DFT results

| compound | space group | system | functional | result | experiment |
|---|---|---|---|---|---|
| GaNSr₂Zn | P2₁/m | - | r²SCAN | energy above the ground-state hull 84 meV/atom; E_coh 3.06 eV/atom; electronic DOS g(EF) 0.26 per eV per atom; bare Sommerfeld coefficient 3.10 mJ/(mol K²); mass density 4.51 g/cm³ | - |
| H₈Zr₅ | I4/m | element: H | r2SCAN, harmonic | first phonon band gap edge ratio from r2SCAN (upper/lower, 1 when there is no gap) 4.28; r2SCAN ZPE 144.2 meV/atom; entropy of lattice vibrations at 298 K at the r2SCAN level 174 J/(mol K); r2SCAN H-projected mean phonon frequency ⟨ω⟩ 1158 cm^-1; r²SCAN average force constant of hydrogen 80 N/m; one-dimensional root-mean-square displacement of hydrogen at 0 K from r2SCAN 0.1222 Å | - |
| MnMo₅V₆ | Immm | - | r²SCAN | energy above the ground-state hull 26 meV/atom; E_coh 5.07 eV/atom; electronic DOS g(EF) 0.64 per eV per atom; bare Sommerfeld coefficient 18.1 mJ/(mol K²); mass density 8.25 g/cm³ | - |
| Ni₂Pd₈Zn | C2/m | - | r²SCAN | energy above the ground-state hull 26 meV/atom; E_coh 4.08 eV/atom; electronic DOS g(EF) 0.77 per eV per atom; bare Sommerfeld coefficient 19.9 mJ/(mol K²); mass density 11.02 g/cm³ | - |
| ordered Ba₀.₅Sr₀.₅AgAs | P-3m1 | - | GGA-PBEsol | entropy S at T = 298.15 K 130.17 J/(mol K) | - |
| As₄BeGe₂Zn | I-4 | - | r²SCAN | phonon contribution to the entropy (T = 50 K) 22.4 J/(mol K); phonon contribution to the entropy (T = 100 K) 74.4 J/(mol K); phonon contribution to the entropy (T = 200 K) 167.2 J/(mol K); phonon contribution to the entropy (T = 298 K) 234.4 J/(mol K); phonon contribution to the entropy (T = 600 K) 366.4 J/(mol K); phonon contribution to the entropy (T = 1000 K) 466.4 J/(mol K) | - |
| Ti2NbMoSe8 | Cm | - | PBEsol+DMFT | electronic heat capacity coefficient 34.27 mJ/(mol K²) | - |
| CoPdPt₂Se₆ | R-3 | - | PBEsol+DMFT | electronic heat capacity coefficient 14.93 mJ/(mol K²) | - |
| Th2ScAl3 | P63/mmc | - | r²SCAN | energy above the ground-state hull 0.0 meV/atom; E_coh 4.87 eV/atom; electronic DOS g(EF) 0.44 per eV per atom; bare Sommerfeld coefficient 6.18 mJ/(mol K²); mass density 7.07 g/cm³; formation enthalpy with spin-orbit coupling -0.432 eV/atom | - |
| cubic Nb₃Sn | - | - | r2SCAN, harmonic, at constant volume | r2SCAN harmonic phonon heat capacity at 298 K 95.6 J/(mol K) | heat capacity = 100 J/(mol K) (300 K) |
| BaIn₂SnZn | Imm2 | - | r²SCAN | energy above the ground-state hull 21 meV/atom; E_coh 2.78 eV/atom; electronic DOS g(EF) 0.27 per eV per atom; bare Sommerfeld coefficient 3.15 mJ/(mol K²); mass density 6.59 g/cm³; formation enthalpy with spin-orbit coupling -0.472 eV/atom | - |
| CoCu₃Zr₄ | Pmm2 | - | r²SCAN | energy above the ground-state hull 35 meV/atom; E_coh 5.06 eV/atom; electronic DOS g(EF) 0.63 per eV per atom; bare Sommerfeld coefficient 11.84 mJ/(mol K²); mass density 7.39 g/cm³ | - |